Crystal; Space group; Theory; Remark; Result
half-Heusler NbCoSb; -; r2SCAN meta-GGA; -; net magnetic moment 1.0 μB per formula unit
Zr2VOs3; P6_3/mmc; DFT (PBE); -; total magnetic moment 0.00 μB/formula unit
CaInVF6; P312; DFT (PBEsol); -; total magnetic moment 2.00 μB per formula unit
MnFeAs; P-62m; LAK; other calculations of this phase find no net moment; magnetic moment 4.85 μB per formula unit
HfZr2O6; P4_2/nmc; r2SCAN meta-GGA; -; total spin moment 0.00 μB/formula unit
LiSr2RhH4; I4/mmm; r2SCAN meta-GGA; -; magnetic moment 0.00 μB per formula unit
BiInO4; P2_1/c; r2SCAN meta-GGA; -; magnetic moment 0.00 μB/formula unit
VMn3Ge2C2; P3m1; r2SCAN+rVV10; another spin order may be lower; total magnetic moment 6.28 μB/formula unit
LiMg3; P4/mmm; r2SCAN meta-GGA; -; magnetic moment 0.00 μB/formula unit
Ni7ZnO8; Amm2; PBE+U; another spin order may be lower; total magnetization per formula unit 2.00 μB
Nb3Si; Cmmm; r2SCAN meta-GGA; -; total magnetic moment 0.00 μB per formula unit
Mn2Pd4GaSb; R-3m; r2SCAN meta-GGA; -; total spin moment 8.9 μB per formula unit
Sc2MnCo3; R-3m; r2SCAN meta-GGA; -; net magnetic moment 6.38 μB/formula unit
NiAs-type VP; P63/mmc; DFT (PBEsol); -; total magnetic moment 0.00 μB per formula unit
Nb2Ag2Hg7Pb5S4; Pm; r2SCAN meta-GGA; -; net magnetic moment 0.00 μB per formula unit
C3N4; P1; r2SCAN+rVV10; -; total spin moment 0.00 μB/formula unit